DFT results

[r²SCAN] GdBi4O8 (Cm): magnitude of the spin contribution to the gadolinium magnetic moment in the presence of SOC = 6.83 Bohr magnetons
[r²SCAN] Hf₅MnCo₆ (Immm): magnitude of the spin contribution to the hafnium magnetic moment in the presence of SOC = 0.20 Bohr magnetons, magnitude of the spin contribution to the manganese magnetic moment in the presence of SOC = 3.82 Bohr magnetons, magnitude of the spin contribution to the cobalt magnetic moment in the presence of SOC = 1.34 Bohr magnetons, total spin moment (SOC included) = 9.09 μB per formula unit
[r²SCAN] LaFeTh2N5 (I4/mcm): magnitude of the spin contribution to the iron magnetic moment in the presence of SOC = 2.59 Bohr magnetons
[r2SCAN+rVV10] Cs₂PuO₂Br₄ (P2₁/c): magnitude of the spin contribution to the plutonium magnetic moment in the presence of SOC = 1.50 Bohr magnetons, total spin moment (SOC included) = 1.87 μB per formula unit
[r²SCAN] Sr₂LuIrO₆ (P2₁/c): magnitude of the spin contribution to the iridium magnetic moment in the presence of SOC = 0.74 Bohr magnetons, total spin moment (SOC included) = 1.74 μB per formula unit
[r²SCAN] TiTaIrPt (I-4m2): magnitude of the spin contribution to the titanium magnetic moment in the presence of SOC = 0.36 Bohr magnetons
[r2SCAN+rVV10] CsAuCmTe₃ (Cmcm): magnitude of the Cm spin magnetic moment with spin-orbit coupling = 6.62 Bohr magnetons
[r2SCAN+rVV10] Rb3Ce2HgS6 (C2/m): magnitude of the spin contribution to the cerium magnetic moment in the presence of SOC = 0.54 Bohr magnetons
[r²SCAN] VMnPtGa (F-43m): magnitude of the spin contribution to the vanadium magnetic moment in the presence of SOC = 2.27 Bohr magnetons, magnitude of the spin contribution to the manganese magnetic moment in the presence of SOC = 3.65 Bohr magnetons, total spin moment (SOC included) = 1.18 μB per formula unit
[r²SCAN] HfTi₂InB (P4/mmm): magnitude of the spin contribution to the titanium magnetic moment in the presence of SOC = 0.29 Bohr magnetons
[r²SCAN] La₂VIr₃P₄ (P-4m2): magnitude of the spin contribution to the vanadium magnetic moment in the presence of SOC = 1.87 Bohr magnetons
[r²SCAN] auerbakhite (Tl₂MnAs₂S₅): magnitude of the spin contribution to the manganese magnetic moment in the presence of SOC = 4.33 Bohr magnetons
[r²SCAN] PuHF (P4/nmm): magnitude of the spin contribution to the plutonium magnetic moment in the presence of SOC = 4.51 Bohr magnetons, total spin moment (SOC included) = 5.79 μB per formula unit
[r²SCAN] Ti₂Pt₂GaAl (P-6m2): magnitude of the spin contribution to the titanium magnetic moment in the presence of SOC = 0.43 Bohr magnetons
[r²SCAN] LiNpF6 (Fm-3m): magnitude of the spin contribution to the neptunium magnetic moment in the presence of SOC = 1.65 Bohr magnetons, total spin moment (SOC included) = 1.88 μB per formula unit
[r²SCAN] HgPuV₂O₈ (C2/m): magnitude of the spin contribution to the plutonium magnetic moment in the presence of SOC = 3.35 Bohr magnetons, total spin moment (SOC included) = 3.84 μB per formula unit
[r²SCAN] MnIr₄ (I4/m): magnitude of the spin contribution to the manganese magnetic moment in the presence of SOC = 3.51 Bohr magnetons
[r²SCAN] TiVW₂ (F-43m): magnitude of the spin contribution to the vanadium magnetic moment in the presence of SOC = 1.30 Bohr magnetons
[r²SCAN] PuRhHg (Cmcm): magnitude of the spin contribution to the plutonium magnetic moment in the presence of SOC = 4.39 Bohr magnetons, magnitude of the spin contribution to the rhodium magnetic moment in the presence of SOC = 0.18 Bohr magnetons
[r2SCAN+rVV10] Na₃NpSn₂Se₆ (C2/m): magnitude of the spin contribution to the neptunium magnetic moment in the presence of SOC = 2.90 Bohr magnetons
[r2SCAN+U] Tl3CaCu2F9 (C2): magnitude of the spin contribution to the copper magnetic moment in the presence of SOC = 0.80 Bohr magnetons
[r2SCAN+rVV10] ZrI₂Br (Cmcm): magnitude of the spin contribution to the zirconium magnetic moment in the presence of SOC = 0.18 Bohr magnetons
[r2SCAN+U] Ca₂NiTaO₆ (P2₁/m): magnitude of the spin contribution to the nickel magnetic moment in the presence of SOC = 1.27 Bohr magnetons, total spin moment (SOC included) = 1.00 μB per formula unit
[r²SCAN] Fe₂Pt (Fd-3m): magnitude of the spin contribution to the iron magnetic moment in the presence of SOC = 2.91 Bohr magnetons, magnitude of the spin contribution to the platinum magnetic moment in the presence of SOC = 0.36 Bohr magnetons, total spin moment (SOC included) = 6.00 μB per formula unit